DFT results

Compound	Symmetry	Functional	Remark	Result
tetragonal MgY$_2$Ge$_2$	P4/mbm	DFT-PBEsol	-	unit-cell volume (10 atoms) 217.2 Å³
defect chalcopyrite HgGa2S4	I-4	DFT-HSE06	-	unit-cell volume 323.4 Å³; number of atoms in the cell 14; volume per atom 23.10 Å³
tetragonal Nb$_2$RuPt	P4/mmm	vdW-DF2	-	unit-cell volume (4 atoms) 69.99 Å³
orthorhombic BaYCuSe$_3$	Cmcm	r2SCAN+rVV10	-	unit cell volume 611.0 Å³; number of atoms in the cell 24
rhombohedral Sc$_2$NS	R$\bar{3}$m	MACE-MPA-0 (machine-learned potential)	-	cell volume (hexagonal axes, 12 atoms) 171.8 Å³; volume per atom 14.32 Å³
orthorhombic Ru$_3$SeS$_5$	Pmn2$_1$	DFT-r2SCAN	-	cell volume V 286.0 Å³; number of atoms in the cell 18
cubic Cs$_7$SbTe	F$\bar{4}$3m	r2SCAN+rVV10	-	unit cell volume (Z = 4) 3445 Å³
Ge3SnC4	Pm	PET-OMat-S (machine-learned potential)	-	conventional cell volume (8 atoms) 118.6 Å³
hexagonal MnFe	P$\bar{6}$m2	DFT-r2SCAN	-	cell volume 20.24 Å³; number of atoms in the cell 2; volume per atom 10.12 Å³
hexagonal BaSrTi$_2$S$_6$	P$\bar{6}$m2	DFT-PBE	-	unit cell volume 226.7 Å³; number of formula units Z 1; volume per atom 22.67 Å³
gamma-CuBr	F-43m	GFN1-xTB (tight binding)	-	unit-cell volume 196.0 Å³; number of atoms in the cell 8
hexagonal Cs2MnO6W	#187	r2SCAN+U	-	conventional cell volume (20 atoms) 366.8 Å³
tetragonal MoFe$_3$Si$_2$	P4/mmm	DFT-PBEsol	-	unit-cell volume 65.78 Å³; number of atoms in the cell 6
tetragonal Sc$_2$Al$_3$	P4/m	DFT-PBEsol	-	unit cell volume (10 atoms) 183.0 Å³
monoclinic In$_4$GaSb$_2$As$_3$	Cm	PBEsol+D3(BJ)	-	cell volume 580.4 Å³; number of atoms in the cell 20
Co2CuIn4	C2/m	DFT-r2SCAN	-	cell volume V 254.7 Å³; number of formula units Z 2
Cu2Sb-type dimanganese antimonide	-	DFT-PBE	not the ground state	unit cell volume 98.94 Å³; number of atoms in the cell 6
tetragonal TiRh$_4$	I4/mmm	MS-B86bl	-	volume of the conventional unit cell (10 atoms) 141.0 Å³; volume per atom 14.10 Å³
orthorhombic ScPdP	Pnma	PET-MAD-S 1.6 (machine-learned potential)	-	volume of the unit cell (Z = 4) 191.0 Å³; volume per atom 15.91 Å³
tetragonal Zr$_2$Co	I4/mcm	DFT-r2SCAN	-	unit cell volume 223.4 Å³; number of atoms in the cell 12
CaYNiH5	Ama2	DFT-r2SCAN	-	conventional cell volume (32 atoms) 324.8 Å³; volume per atom 10.15 Å³
rhombohedral HfGeS$_2$	R$\bar{3}$m	SOGGA	-	cell volume V (hexagonal axes) 249.0 Å³; number of formula units Z 3; volume per atom 20.75 Å³
wurtzite magnesium sulfide	P6$_3$mc	PET-MAD-S 1.6 (machine-learned potential)	-	cell volume V 90.86 Å³; number of formula units Z 2
orthorhombic Pd$_4$Ag$_2$Au$_3$	Immm	DFT-r2SCAN	-	conventional cell volume 293.0 Å³; number of formula units Z 2
Ti2GeSi	Amm2	DFT-PBEsol	-	cell volume 135.3 Å³; number of formula units Z 2
Pt3Sn2Pb	R32	PET-OMat-S (machine-learned potential)	-	cell volume V (hexagonal axes, 36 atoms) 777.5 Å³; volume per atom 21.60 Å³
monoclinic Ga$_2$B$_2$N$_2$SbAs	Cm	vdW-DF-cx	-	unit cell volume 227.6 Å³; number of formula units Z 2
orthorhombic WCu	Cmme	EAM (force field)	doubtful: it relaxed to a cell whose proportions differ from the given one's by over 8%	cell volume V 119.6 Å³; number of atoms in the cell 8
monoclinic MgZn$_2$O$_3$	Cm	DFT-PBE	-	volume of the conventional unit cell (24 atoms) 295.7 Å³
rhombohedral YBiSSe$_2$	R3m	PBE+D3(BJ)	-	cell volume V (hexagonal axes) 402.1 Å³; number of formula units Z 3; volume per atom 26.81 Å³
monoclinic Bi$_4$B$_6$O$_{15}$	C2/c	r2SCAN+rVV10	-	conventional cell volume (Z = 4) 1019 Å³
triclinic BiIn$_3$Te$_6$	P1	r2SCAN+rVV10	-	unit cell volume (Z = 8) 2846 Å³